Calculated properties

## Ru₂Si–α-Ga₂O₃(11-20) interface
r²SCAN with HSE06 band edges results
remark: this method failed its lab check
electron barrier: 0.94 eV
hole barrier: 3.68 eV